Simulation summary

According to r2SCAN+rVV10, AlInN<sub>2</sub>(110) [wurtzite (10-10)] deposited on SrNb<sub>2</sub>O<sub>6</sub>(101) has an ideal work of separation (W<sub>sep</sub>) of 1.83 J/m2, a shortest film–substrate distance of 1.77 Å and an interface dipole of -0.222 eV. According to r2SCAN+rVV10, NiSb(10-10) deposited on cubic LaAlO<sub>3</sub>(110) (remark: this method failed a lab check: work of separation) has an ideal work of separation (W<sub>sep</sub>) of 0.676 J/m2. At the r2SCAN+rVV10 level, Pmn21 WTe2(001) on C2/m Nb6C5(110) shows an ideal work of separation (W<sub>sep</sub>) of 1.32 J/m2, a shortest film–substrate distance of 2.77 Å and a Φ(WTe<sub>2</sub>) − Φ(Nb<sub>6</sub>C<sub>5</sub>) of 1.32 eV. According to r2SCAN+rVV10, ZrTe<sub>3</sub>(001) deposited on LaTe(100) has an ideal work of separation (W<sub>sep</sub>) of 1.13 J/m2, a shortest film–substrate distance of 3.16 Å and a Φ(ZrTe<sub>3</sub>) − Φ(LaTe) of 2.07 eV.